- cubic Bi5La3O12 [I-43m]: r2SCAN (remark: signs depend on the cell's orientation) piezoelectric matrix element e14 (stress-charge form) 0.03 C/m2